Computed values

compound  space group  method  reflectance at 450 nm [%]  reflectance at 550 nm [%]  reflectance at 633 nm [%]  reflectance at 650 nm [%]
La3CuZn2  Cmmm  r²SCAN  61  60  57  57
Zr2VNi9  #123  r²SCAN  65  65  65  65
ZrWMo14  Cmmm  r²SCAN  60  60  61  61
ScAuSi  #187  r²SCAN  53  51  51  51
ordered Rh2ZnIn0.5Ga0.5  #123  r²SCAN  49  53  50  50
Ta5Zn  #65  r²SCAN  52  59  61  61
Y2NbPt9  #123  r²SCAN  60  60  59  59
Ca2PtSi3  #191  r²SCAN  42  39  35  35